DFT results

- LuSc3Mo4C8 (P-3m1): anisotropic Eliashberg theory in r2SCAN superconducting transition temperature from anisotropic Eliashberg theory with the r2SCAN functional 42.4 K
- NdTh4As5 (I4/m, #87): anisotropic Eliashberg theory in r2SCAN superconducting transition temperature from anisotropic Eliashberg theory with the r2SCAN functional 0.0 K
- WRu3 (P6_3/mmc, #194): anisotropic Eliashberg theory in r2SCAN superconducting transition temperature from anisotropic Eliashberg theory with the r2SCAN functional 9.7 K